Simulation summary

1. NaMn7O12 (space group Im-3): r2SCAN+U magnetic moment per atom 1.30 Bohr magnetons per atom
2. Y3(BO3)S3 (space group P-1), at 300 K: r2SCAN intragrain lattice thermal conductivity along a for a grain size of 100 nm 2.8 W/(m K), grain-interior phonon thermal conductivity parallel to b at 100 nm grain size 1.9 W/(m K), lattice thermal conductivity along the c axis within a single 100 nm grain 2.2 W/(m K)